| Compound | Symmetry | Method | Remark | top zone-centre optical mode [1/cm] |
|---|---|---|---|---|
| B2 AlNi | Pm-3m, #221 | r²SCAN | without LO-TO splitting | 310 |
| ordered InP0.75As0.25 | I-42m, #121 | PET-OMAD-S (machine-learned potential) | without LO-TO splitting | 327 |